First-principles data

| compound | symmetry | method | remark | E_mix (ref. LiF and CsF, both Fm3̄m) [meV per atom] |
|---|---|---|---|---|
| cesium lithium fluoride (CsLiF₂) | P4/mmm, tetragonal | DFT (PBEsol) | doubtful: the cell and its end members may not have kept one structure | 488.6 |